DFT results

Within r²SCAN, lithium silver fluoride (LiAgF$_4$) (space group C2/c) is found to have a calculated least direct gap of 1.87 eV. Within LAK, lithium beryllium phosphide (LiBeP) (space group P6$_3$mc) is found to have a net magnetic moment of 0.0 μB/atom.